Crystal & Space group & System & Method & Calculated band gap [eV] \\
\hline
KRbBr$_2$F$_2$ & Cmmm & superlattice with a 1 + 1 repeat & M05-2X & 6.39 \\
RbKSi2 & P23 & - & HSE06 & 1.76 \\
NaTlHgCl$_4$ & P2$_1$/m & - & r2SCAN+rVV10 & 2.99 \\
Rb$_2$NaLiTe$_2$ & P$\bar{4}$m2 & - & HSE06 & 3.04 \\
Cs$_5$LiAs$_2$ & P6$_3$/mmc & - & HSE06 & 0.70 \\
K$_3$BiHg$_2$O$_6$ & C2/m & - & HSE06 & 2.36 \\
ZnMnAl4Se8 & P-4 & - & HSE06 & 3.32 \\
Mg$_8$CuZn$_2$ & C2/m & - & r2SCAN & 0.00 \\